Simulation summary

## ZrF4·3H2O (space group P21/c)
r2SCAN+rVV10 results
formation energy from the elements: -2.16 eV per atom
measured: ZrF4(H2O)3 (phase not stated): formation enthalpy = -674.6 kcal/mol, or -2.09 eV/atom (solution calorimetry)